Calculated properties

Calculations on Sr3Zn2Sn4 (C2/m) with r2SCAN yield an EFG tensor eigenvalue V_zz for Zn of 6.93 ×10²¹ V/m², an asymmetry parameter of the electric field gradient at Zn of 0.22, an unsigned quadrupole coupling constant (QCC) of Zn of 20.4 MHz and a position of the highest-frequency peak in the zinc NQR spectrum of 6.07 MHz. Calculations on Heusler Co2MnSi with HSEsol yield an electronic DOS in a window of about ±0.4 eV centered on the Fermi energy of 0.256 states/eV per atom, a spin polarisation of the electronic states near the Fermi level of 37.29 % and a maximum site-projected spin moment of 3.439 Bohr magnetons. In the lab, it shows an ordered moment of 3.57 μB (Heusler, for Mn). With r2SCAN, we obtain for LiO6ScSi2 (#14) a formation energy relative to the convex hull of 0.0 meV per atom, an atomization energy per atom of 6.37 eV atom⁻¹ and a mass per unit volume of 3.08 g cm⁻³. With r2SCANh, we obtain for layered perovskite Nb2O7Sr2 (#36) a theoretical E_gap of 4.05 eV. When it is measured, the band gap is 3.9 eV (layered perovskite).